Computed values

1. hexagonal Lu4O5 (lutetium oxide) (#194): DFT-r2SCAN E_form -3.38 eV/atom
2. monoclinic NaSO2 (#13): DFT-r2SCAN Fröhlich coupling constant α for electrons 7.47, dimensionless Fröhlich hole–phonon coupling constant 7.09, mean longitudinal optical phonon energy 36 meV
3. K2NiF4-type calcium orthosilicate, (001) surface plane, film 5.8 angstroms in thickness: HSE06+BSE EB of the lowest-lying direct exciton 1.447 eV, lowest bright exciton energy 2.835 eV
4. orthorhombic intermetallic VIrGa (#63): DFT-r2SCAN calculated bandgap energy 0.00 eV